Task: estimate the DFT (PBEsol) result for Y3AlO6 (R3, rhombohedral).
Answer: calculated band gap 4.57 eV

Task: estimate the HSE06 hybrid DFT result for SrCaCe2As4 (P2/m, monoclinic).
Answer: calculated band gap 1.07 eV

Task: estimate the DFT (PBEsol) result for the (010) facet of K5AuCl4 (C2/m, monoclinic) (4.4-Å-thick slab).
Answer: calculated band gap 3.68 eV

Task: estimate the HSE06 hybrid DFT result for AgCdGaTe3 (C222_1, orthorhombic).
Answer: calculated band gap 1.23 eV

Q: What does TASK give for tetragonal zircon BiVO4 (biaxial ε∥ = +1.6%, (100) plane)?
A: The calculated band gap is 3.39 eV.

Task: estimate the HSE06 hybrid DFT result for CaCe2PdPt2Pb3 (Amm2, orthorhombic).
Answer: calculated band gap 0.00 eV

Task: estimate the r2SCAN meta-GGA result for V13O14 (P-1, triclinic).
Answer: calculated band gap 0.00 eV

Task: estimate the HSE06 hybrid DFT result for ZrSe3 (P2_1/m, monoclinic).
Answer: calculated band gap 1.04 eV
In the lab, it shows an optical gap of 1.25 eV (ZrSe3 type).

Task: estimate the HSE06 hybrid DFT result for Co4ZrTaSi4 (Cmmm) (-0.8% biaxial strain in the (001) plane).
Answer: calculated band gap 0.00 eV

Q: What does HSE12 give for SrTeF6 (C2/m)?
A: The calculated band gap is 6.06 eV.

Task: estimate the r2SCAN meta-GGA result for SrCa2Ag4 (Immm, orthorhombic).
Answer: calculated band gap 0.00 eV

Task: estimate the DD-RSH-CAM result for C6H16Cu2N2O12 (P-1) (at 1.5 GPa).
Answer: calculated band gap 1.38 eV